DFT results

## CuLi2RbSe2 in No. 139
r2SCAN+rVV10 results
electron mass (in the ab plane): 0.44 m_e
electron mass (along c): 0.34 m_e

## BLa3O9Te in No. 173
r2SCAN results
isochoric specific heat at 298 K: 0.370 J/(g K)